DFT results

Crystal & Symmetry & Theory & Remark & Unit-cell volume (2 atoms) [Å³] \\
\hline
cubic Kr & Im$\bar{3}$m, cubic & HSE06+D3 & doubtful: two programs disagree under rVV10 & 110.8 \\